crystal	case	functional	remark	result
amorphous SiO$_{2}$	Se at the O position, arithmetic mean over sites	HSE06	this method failed its lab check; a learned potential made the glass; HSE06 spreads holes too much in silica	Anderson effective correlation energy U for the +1 charge state 1.45 eV; Anderson effective correlation energy U for the 0 charge state 5.44 eV
amorphous Si$_{2}$N$_{2}$O	As at the Si position, arithmetic mean over sites	HSE06	this method failed its lab check in oxides; a learned potential made the glass	Anderson effective correlation energy U for the 0 charge state -0.23 eV
amorphous Y$_{2}$O$_{3}$	Ga at the Y position, arithmetic mean over sites	HSE06	this method failed its lab check; a learned potential made the glass	Anderson effective correlation energy U for the -1 charge state -0.93 eV